Computed values

crystal; space group; system; experimental value; method; remark; result
V3Ru4Si; R-3m; -; -; r2SCAN; -; bulk modulus 266 GPa
Ba2IrGa7; P-4m2; -; -; r2SCAN; -; "field gradient Vzz (Ba) 0.68 ×10²¹ V/m²; quadrupole coupling size (Ba) 3.87 MHz; highest NQR line (Ba) 1.94 MHz"
Y2TaPd9; P4/mmm; -; -; r2SCAN; -; "mean Bader charge (Y) 1.72 e; mean Bader charge (Ta) 1.61 e; mean Bader charge (Pd) -0.56 e"
BaPdO3; P6_3cm; -; -; r2SCAN; -; "electrons per atom (filled shells, Ba 5p) 5.9; band centre from the valence band top (filled shells, Ba 5p) -11.11 eV; electrons per atom (filled shells, Pd 4d) 7.9; band centre from the valence band top (filled shells, Pd 4d) -3.87 eV; electrons per atom (filled shells, O 2p) 5.0; band centre from the valence band top (filled shells, O 2p) -2.64 eV"
In3GaN4; Cm; Vac_In[0] center, site 2a at 0.24 0 0.91, In-rich; -; r2SCAN; -; defect formation energy 4.57 eV
PbY2O4; Fd-3m; -; -; HSE06; -; calculated band gap 4.10 eV
epsilon-Cu15Si4; -; -; -; r2SCAN; -; "colour CIELAB (L*) 79; colour CIELAB (a*) 1; colour CIELAB (b*) 0.00; colour CIELAB (C*) 1"
BaSr2Hf2O7; I4/mmm; n-type conduction; -; r2SCAN + SOC; -; "Seebeck coefficient at 600 K (doping 1e+18 per cm³) -549 μV/K; Seebeck coefficient at 600 K (doping 1e+19 per cm³) -352 μV/K; Seebeck coefficient at 600 K (doping 1e+20 per cm³) -162 μV/K; Seebeck coefficient at 600 K (doping 1e+21 per cm³) -46 μV/K"
ScTiSe3; C2/m; -; -; r2SCAN; -; "field gradient Vzz (Sc) 0.67 ×10²¹ V/m²; field gradient's asymmetry (Sc) 0.09; quadrupole coupling size (Sc) 3.54 MHz; highest NQR line (Sc) 0.758 MHz; field gradient Vzz (Ti) -3.32 ×10²¹ V/m²; field gradient's asymmetry (Ti) 0.58"
CdAlSbS; R3m; self-localized electron; -; r2SCAN+rVV10; no self-trapped carrier was found; trapping energy 0.00 eV
La2OCl3; C2/m; -; -; r2SCAN+rVV10 shifted to the HSE06 gap; -; "refractive index at 589 nm (at 11° from a) 1.33; refractive index at 589 nm (along b) 2.98; refractive index at 589 nm (at 37° from c) 3.54"
BiO2; C2/c; +3% uniaxial strain along [001], other dimensions held; unstrained BiO2 (monoclinic, C2/c): optical gap 2.0 eV (powder, UV-Vis diffuse reflectance); HISS; -; calculated band gap 3.10 eV
copper; Fm-3m; at 300 K; -; r2SCAN; -; "median free path (heat carriers) 10 nm; median speed (heat carriers) 2.4 km/s; median lifetime (heat carriers) 3.4 ps"
CZGS; Ama2; -; -; LDA; -; density of states within about 0.4 eV of the Fermi level 0.317 states/eV per atom
BaBi2Al4O12; I4/m; -; -; r2SCAN; -; "hole mass (in the ab plane) 2.4 m_e; hole mass (along c) 3.1 m_e"
KB3SeO7; P2_1/c; -; -; HSE06; -; calculated band gap 6.16 eV
Li2CdSnS4; Pmn21; Li on Sn's site; -; HSE06; -; "transition level above valence band (+3/+1) 1.11 eV; transition level below conduction band (+3/+1) 1.95 eV; transition level above valence band (+1/-1) 1.64 eV; transition level below conduction band (+1/-1) 1.43 eV; transition level above valence band (-1/-3) 2.72 eV; transition level below conduction band (-1/-3) 0.35 eV"
La2Cr2C2N; C2/m; -; -; r2SCAN + SOC; -; "orbital moments (spins along [0.72 0 1], Cr) -0.012 μB; orbital moments (spins along b, Cr) -0.022 μB"
CmIO5; C2/c; -; -; r2SCAN; -; "field gradient Vzz (I) 28.1 ×10²¹ V/m²; field gradient's asymmetry (I) 0.50; quadrupole coupling size (I) 468 MHz; highest NQR line (I) 134 MHz"
hexagonal AlB2(10-11) on top of pyrite CuS2(110), fit 2; -; -; -; r2SCAN+rVV10; -; "work of separation 1.66 J/m²; shortest distance across 1.87 Å; contact potential -1.17 eV"
La4RuRh2; C2/m; -; -; r2SCAN; metallic, and in good metals electrons carry most of the heat; "electronic thermal conductivity by Wiedemann Franz at 300 K 10 W/(m K); bulk over shear modulus 3.58; longitudinal sound speed 3.24 km/s; transverse sound speed 1.46 km/s; mean sound speed 1.65 km/s; Debye temperature 166 K; minimum lattice thermal conductivity 0.39 W/(m K)"
TiFeSb; F-43m; double counting: fixed, bands: r2scan, kelvin: 600; -; r2SCAN+DMFT at 600 K with a fixed double counting; -; magnetic ions' share of the states at the poorer edge of the gap by DMFT, taken as 0 if there is no gap or a wide band sets it 0.00 %
Sr2Ni4InSb3; P-4m2; -; -; r2SCAN; -; "interband ε2 (3 eV) 6.6; interband ε2 (5 eV) 6.6"
C6Br6; P2_1/c; -; -; HSE06+D3; -; "density 3.305 g/cm³; mean distance to the nearest neighbour 1.634 Å; lattice constant a 8.621 Å; lattice constant b 4.158 Å; lattice constant c 17.31 Å; β of the conventional cell 116.8 °"